| compound | space group | system | method | remark | result |
|---|---|---|---|---|---|
| CsCuS6 | P-1 | - | r2SCAN+rVV10 | - | average Bader volume of Cs 35.9 Å³; average Bader volume of Cu 14.0 Å³; average Bader volume of S 24.7 Å³ |
| Hf4Ge2CN | P-3m1, no. 164 | - | r2SCAN | - | bulk modulus K 173 GPa |
| Cd3Se2Te | P3m1, no. 156 | +1.5% equibiaxial strain in (0001) | PBEsol | without LO-TO splitting | highest optical phonon frequency at Γ 190 cm⁻¹ |
| Sr3Pd4In4 | I-43m | - | r2SCAN | - | palladium 4d occupation number per atom 9.4; occupied Pd 4d band center relative to the Fermi level -3.09 eV; indium 5s occupation number per atom 1.4; occupied In 5s band center relative to the Fermi level -5.60 eV; indium 5p occupation number per atom 2.4; occupied In 5p band center relative to the Fermi level -2.11 eV |
| NbTaSr2O7 | Cm, no. 8 | -3% equibiaxial strain in (001) | SevenNet-l3i5 (machine-learned potential) | - | V/N 18.0 A^3/atom |
| Mn2O2H2BrCl | P3m1, no. 156 | - | r2SCAN+U+rVV10 shifted to the HSE06 gap | - | long-wavelength refractive index 1.87; high-frequency relative permittivity 3.49; 589 nm refractive index 1.90; birefringence in the long-wavelength limit 0.012; Δn(589 nm) 0.010; Abbe value 36 |
| P63/mmc Dy(10-11) on Fm-3m CaTe(100) | - | - | r2SCAN+rVV10 | - | minimum interfacial distance 3.14 angstrom; dipole potential step across the interface 0.52 eV |
| silicon (Si) | - | chlorine-antimony pair (Cl(i)–Sb(Si)) | HSE06 | - | E_bind ((Sb(Si)-Cl(i))^0 formed from Sb(Si)^+ + Cl(i)^0 + e⁻, energy cost of separating the pair) 0.49 eV |